Simulation summary

r2SCAN gives Al5Co (I4/mcm) a CIELAB lightness L* of 80, a CIELAB red-green coordinate a* of 2, a CIE 1976 b* coordinate of -4 and a colour coordinate C* (CIELAB) of 4. r2SCAN predicts that Au2InSb (R-3m) has a volume per atom of 22.9 Å³/atom.